Computed values

Crystal	Space group	Theory	Magnetic moment [μB per formula unit]
Yb7Pb3O2	I4/mmm	r²SCAN	1.47
Cs2TeO4 (caesium tellurate)	Pnma	HSEsol	0.00
Sr4Ca4Ti3Ge5O24	P1	r²SCAN	0.00
CaGa4O7	C2/c	r²SCAN	0.00
Na2CdO2	Ibam	GGA-PBE	0.00
Zn3Ta2O8	C2/c	r²SCAN	0.00
Gd3BO6	Cmc21	GGA-PBE	0.00
SrVF6	P-1	r²SCAN+U	1.00